Computed values

| Crystal | Symmetry | Method | Remark | Mixing energy relative to MnSe2 and VSe2 in the P-3m1 structure [meV/atom] |
|---|---|---|---|---|
| MnVSe4 | P2/m | vdW-DF-cx | doubtful: it includes the strain energy of another functional's geometry | 19.62 |